Formula, Space group, System, Method, Result
CmCr2B6, Immm, -, r2SCAN, field gradient Vzz (Cr) 5.12 ×10²¹ V/m²; field gradient's asymmetry (Cr) 0.40; quadrupole coupling size (Cr) 18.6 MHz; highest NQR line (Cr) 9.53 MHz
NbSeS, R3m, -, r2SCAN+rVV10, volume 21.0 Å³/atom
TiNbV2N4, P4/mmm, under biaxial strain of +2% in the (110) plane, MVS, density of states within about 0.2 eV of the Fermi level 0.707 states/eV per atom
Pd4CuAu3, I4/mmm, -, r2SCAN, colour CIELAB (L*) 81; colour CIELAB (a*) 1; colour CIELAB (b*) 6; colour CIELAB (C*) 6
rubidium dichromate, C2/c, -, r2SCAN, "electrons per atom (filled shells, Rb 4p) 6.0; band centre from the valence band top (filled shells, Rb 4p) -7.86 eV; electrons per atom (filled shells, Cr 3d) 3.9; band centre from the valence band top (filled shells, Cr 3d) -3.32 eV; electrons per atom (filled shells, O 2p) 4.7; band centre from the valence band top (filled shells, O 2p) -1.81 eV"
Mn4AuGeN2, P-6m2, -, r2SCAN+SOC, "orbital moments (spins along [120], Au) 0.009 μB"
ordered RhCd0.5Zn1.5, Cmmm, -, RPA@r2SCAN, formation energy -0.33 eV/atom
In6N3PAs2, P31m, -, r2SCAN+D3(BJ)-ATM, density of states within about 0.4 eV of the Fermi level 0.125 states/eV per atom